Crystal & Space group & Functional & Energy separation between the two highest valence bands [eV] \\
\hline
Se$_3$SnZr & Pnma & r2SCAN+rVV10 & 0.00 \\
AgLaO$_2$ & P6$_3$/mmc & r2SCAN & 0.00 \\